Simulation summary

C16H20S2Si2 in P2_1/c, No. 14 by DFT-HSE06 -> theoretical band-gap energy 3.0 eV
Cu2Ge3O8 in C2/m, No. 12, (110) surface, 9.7 Å thick film by HISS (remark: not the ground state) -> theoretical band-gap energy 4.3 eV
Ca4ZnSe5 in I-4m2, No. 119 by WC -> theoretical band-gap energy 2.2 eV
LiCaUBr6 in P-31c by DFT-HSE06 -> theoretical band-gap energy 3.2 eV
BaOsF6 in R-3, No. 148 by DFT-HSE06 -> theoretical band-gap energy 2.2 eV
Zr3Cu4Si2 in P-62m, on the lattice of Zr3Cu4Ge2 by DFT-HSE06 -> theoretical band-gap energy 0.0 eV
Sn2SiS4 in P2_1/c, No. 14 by DFT-HSE06 -> theoretical band-gap energy 2.5 eV [measured: band gap 2.0 eV (monoclinic)]
Pb2MgN6C6O6 in R-3, No. 148, lattice parameters set to Ba2MgN6C6O6 values by RS-DDH -> theoretical band-gap energy 5.6 eV
MoSn3S7Te in P3m1, No. 156 by MS2 -> theoretical band-gap energy 0.0 eV
C32H34N4O6 in P-1, No. 2 by r2SCAN+rVV10 -> theoretical band-gap energy 1.8 eV
Zr4AgC3 in P6_3/mmc, No. 194 by DFT-r2SCAN -> theoretical band-gap energy 0.0 eV
C14H8S2 in P2_1/c, No. 14, at 8 GPa by HSE06+D3 -> theoretical band-gap energy 2.6 eV
ScPt2Si2 in I4/mmm, No. 139, lattice parameters set to ScNi2Si2 values by HISS -> theoretical band-gap energy 0.0 eV
BiCoO(AsO4) in P-1, No. 2 by DFT-HSE06 -> theoretical band-gap energy 3.9 eV
C in Immm, No. 71 by DFT-HSE06 -> theoretical band-gap energy 1.4 eV [measured: C (phase not stated): band gap 5.5 eV (indirect)]
antifluorite Sr2Si, biaxially strained by +1.6% in the (001) plane by DFT-r2SCAN -> theoretical band-gap energy 0.5 eV